Calculated properties

formula & space group & system & method & remark & result & experimental value \\
\hline
tetragonal BiMgBaSb & I4/mmm & - & r2SCAN+rVV10 & - & absorptive part of the interband relative permittivity at 0.5 eV 6.5; absorptive part of the interband relative permittivity at 0.75 eV 5.0; absorptive part of the interband relative permittivity at 1 eV 2.4; absorptive part of the interband relative permittivity at 1.25 eV 1.8; absorptive part of the interband relative permittivity at 1.5 eV 1.6; absorptive part of the interband relative permittivity at 2 eV 2.6 & - \\
stannite CdCu₂SiTe₄ & I4̄2m & wavelength: 248 & HSE06 with independent particles & - & linear absorption coefficient at a wavelength of 248 nm from HSE06 hybrid-functional bands 100.16 per μm; ε_∞ (HSE06-IPA) 8.65 & - \\
rhombohedral ordered LiTa₀.₇₅Nb₀.₂₅O₃ & R3 & Hᵢ defect & r2SCAN with HSE06 band edges & - & (+/0) thermodynamic transition level above the valence band edge 4.23 eV; (+/0) thermodynamic transition level below the conduction band edge 0.95 eV & - \\
Y2MoO3(SeO3)3 & P-1 & O vacancy, site 2i at 0.04 0.19 0.39 & r2SCAN with HSE06 band edges & further charges may be stable & (2+/+) thermodynamic transition level above the valence band edge 1.70 eV; (2+/+) thermodynamic transition level below the conduction band edge 2.48 eV; (+/0) thermodynamic transition level above the valence band edge 2.14 eV; (+/0) thermodynamic transition level below the conduction band edge 2.05 eV & - \\
triclinic Nb₂Li₈O₉ & P1̄ & Liᵢ defect & r2SCAN with HSE06 band edges & further charges may be stable & unpaired-electron count n_unp at a net charge of +1 0.00; unpaired-electron count n_unp at a net charge of 0 1 & - \\
cubic ZnAuNb₃ & P2₁3 & - & r2SCAN meta-GGA & - & magnetization M 0.00 μB/atom & - \\
hexagonal Ga₆Pd₄Ca & P6̄m2 & - & r2SCAN meta-GGA & - & shear modulus 27.5 GPa; elastic modulus 76.1 GPa; Poisson's ratio 0.39; mass density 7.86 g/cm^3; hydrostatic bulk modulus 111 GPa; universal anisotropy 0.08 & - \\
RbCl3 & R-3m & - & DFT (PBEsol) & - & CBM effective mass 1.53 mₑ & - \\
rhombohedral Sn₂Ag₂Sc₂La & R3̄m & - & r2SCAN meta-GGA & - & average interband ε₂ between 800 and 2500 nm 14 & - \\
NaLi2CeBi2 & P-3m1 & - & r2SCAN+rVV10 & - & magnetization M 0.00 μB/atom & - \\
ZrNb6 & R-3 & (11-20) surface & r2SCAN meta-GGA & - & E_surf 2.16 J m⁻² & - \\
tetragonal In₅YLa₄ & P4/mmm & (110) surface, 8.1 Å thick film & r2SCAN+D3(BJ)+SOC & - & calculated E_gap 0.00 eV & - \\
Sn2S3Te & P3m1 & - & r2SCAN+rVV10 & - & lattice constant a 3.762 angstrom; length of lattice vector c 12.39 angstrom; mass density 5.045 g/cm^3; mean nearest-neighbour distance 2.650 angstrom & - \\
δ′-NbN & P63/mmc & +0.75% uniaxial strain along [1-100] & r2SCAN meta-GGA & - & wavenumber of the lowest-lying optical phonon at the Brillouin zone centre (negative if imaginary) 170.8 1/cm & - \\
orthorhombic Al₃La₂Si₄ & Cmce & - & r2SCAN meta-GGA & - & minimum Al–Si interatomic distance 2.49 angstrom; minimum La–Si interatomic distance 3.09 angstrom & - \\
ilmenite-type SnCaO₃ & - & La_Ca defect & HSE06 hybrid DFT & - & (+/0) thermodynamic transition level above the valence band edge 4.74 eV; (+/0) thermodynamic transition level below the conduction band edge 0.05 eV & - \\
double perovskite WZnSr₂O₆ & P2₁/c & - & r2SCAN meta-GGA & - & b-axis electron effective mass 2.0 mₑ; electron effective mass at 2° from the a axis 2.3 mₑ; conduction-band effective mass at 2° from the normal to the (001) plane 2.8 mₑ & - \\
ε-FeSi & P213 & - & r2SCAN meta-GGA & - & mass density 6.35 g/cm^3; energy relative to the most stable decomposition products -18 meV per atom; atomization energy per atom 4.94 eV atom⁻¹; density of states at the Fermi energy 0.33 per eV per atom & density = 6.09 g/cm³ (cubic, theoretical density) \\
monoclinic SnY₄PS₂ & P2/m & 119Sn Mössbauer spectrum & r2SCAN meta-GGA & - & isomer shift (IS) at the Sn site relative to CaSnO₃ or SnO₂ 1.94 mm/s; quadrupole splitting (QS) at the Sn site -0.26 mm/s; electric field gradient (EFG) V_zz at tin nuclei 3.13 ×10²¹ V/m²; asymmetry parameter of the electric field gradient at Sn 0.14 & - \\
tetragonal ordered Mg₀.₂Cd₀.₈O & I4̄ & (210) surface, terminated by O over MgCd₄O₃, from the bulk band edges & r2SCAN meta-GGA & - & surface ionization potential (IP) 5.96 eV & - \\
monoclinic CaSb₂S₄ & C2 & - & r2SCAN+rVV10 and r2SCAN & - & largest longitudinal piezoelectric stress constant 0.23 C m⁻²; unsigned hydrostatic piezo coefficient d_h 3.0 pC/N; maximum thickness-mode electromechanical coupling coefficient k_t² 0.5 % & - \\
tetragonal Ru₄NiV₃ & I4/mmm & - & r2SCAN meta-GGA & - & elastic modulus c11 437 GPa; elastic modulus c12 167 GPa; elastic modulus c13 199 GPa; elastic modulus c33 372 GPa; elastic modulus c44 124 GPa; elastic modulus c66 95.8 GPa & - \\
Mg2SnGeN4 & Pmn21 & Ge vacancy & r2SCAN with HSE06 band edges & - & (4+/3+) thermodynamic transition level above the valence band edge 0.08 eV; (4+/3+) thermodynamic transition level below the conduction band edge 2.65 eV; (3+/2+) thermodynamic transition level above the valence band edge 0.37 eV; (3+/2+) thermodynamic transition level below the conduction band edge 2.36 eV; (2+/+) thermodynamic transition level above the valence band edge 1.42 eV; (2+/+) thermodynamic transition level below the conduction band edge 1.31 eV & - \\
monoclinic CoY₆Te₅ & C2/m & - & r2SCAN+rVV10 & - & mass density 5.95 g/cm^3 & - \\
MgSiO3 post-perovskite & Cmcm & - & DD-r2SCANH & - & E_g^dir − E_g (DD-r2SCANH) 0.00 eV & - \\
rhombohedral AsCl₃ & R3̄ & - & DFT-LDA & - & wavenumber of the lowest-lying optical phonon at the Brillouin zone centre (negative if imaginary) 66.77 1/cm & - \\
trigonal BaZn₃B₂O₆F₂ & P3̄ & (101̄0) surface, terminated by half a layer of BaZn over O, from the bulk band edges & r2SCAN meta-GGA & - & surface EA 2.08 eV & - \\
BaSrGe2O6 & Fm-3m & - & HISS & - & calculated lowest direct bandgap 2.521 eV & - \\
rhenium(101̄0)/lead selenide (100) interface & - & - & r2SCAN+rVV10 & - & minimum distance across the interface d_min 2.47 angstrom; interface dipole Δ 0.642 eV & - \\
tetragonal Ir₄La₉RbO₂₄ & I4/m & - & r2SCAN meta-GGA & - & electron effective mass m_n* (density of states) 2.1 mₑ; conduction-band effective DOS at 300 K 7.4e+19 cm⁻³; E(next same-spin CB) − E(lowest CB) 0.15 eV; valence-band hole effective mass 6.9 mₑ; density of states effective mass of holes 3.8 mₑ; effective density of states in the valence band at 300 K 1.9e+20 cm⁻³ & - \\
trigonal Sn₂ZrBa₃O₉ & P3̄m1 & - & r2SCAN meta-GGA & - & shear modulus 100 GPa; elastic modulus 249 GPa; Poisson's ratio 0.24; mass density 6.83 g/cm^3; hydrostatic bulk modulus 161 GPa; universal anisotropy 0.00 & - \\
tetragonal SnCrBa₂O₆ & I4/mmm & - & r2SCAN+U & - & band gap pressure coefficient 1.8 meV/GPa; calculated ∂E_g/∂(ln V) -0.29 eV; calculated rate of change of the minimum vertical gap with the natural logarithm of volume -0.29 eV; logarithmic volume derivative of the magnetic moment 0.51; hydrostatic bulk modulus 164 GPa & - \\